| Formula | Space group | Functional | Result |
|---|---|---|---|
| YbIr2 | Fd-3m | PBE | cell volume 430.6 Å³; number of atoms in the cell 24 |
| AgAlSe<sub>2</sub> | P-4m2, no. 115 | PET-OMAD-S (machine-learned potential) | unit cell volume (4 atoms) 96.31 Å³ |
| Ge2SbAlS5 | P3m1 | LDA | cell volume V (9 atoms) 173.7 Å³ |
| CdHg4ZnSe3Te3 | Cm | SevenNet-l3i5 (machine-learned potential) | conventional cell volume (24 atoms) 779.2 Å³ |
| CoPd<sub>2</sub> | I4/mmm, no. 139 | r2SCAN | unit-cell volume (Z = 2) 82.68 Å³; volume per atom 13.78 Å³ |
| ordered Ta<sub>1.5</sub>Nb<sub>1.5</sub>Si | R32, no. 155 | PBEsol | cell volume (hexagonal axes) 390.2 Å³; number of atoms in the cell 24 |
| α-P<sub>4</sub>S<sub>3</sub> | - | r2SCAN | unit cell volume 1514 Å³; number of atoms in the cell 56 |
| KNaMn<sub>2</sub>O<sub>4</sub> | Pmn2<sub>1</sub>, no. 31 | r²SCAN+U+rVV10 | cell volume V (16 atoms) 189.1 Å³ |
| RhIn3 | Pnma | PBEsol | unit-cell volume 323.7 Å³; number of atoms in the cell 16 |
| Al<sub>4</sub>GeHfO<sub>10</sub> | Amm2, no. 38 | r2SCAN | unit-cell volume (Z = 2) 334.2 Å³ |
| LiB12 | R-3m | r2SCAN | unit cell volume (hexagonal axes, 39 atoms) 271.1 Å³ |
| CaLa<sub>2</sub>Rh<sub>4</sub>As<sub>3</sub> | P-4m2, no. 115 | r2SCAN | unit cell volume (10 atoms) 196.1 Å³ |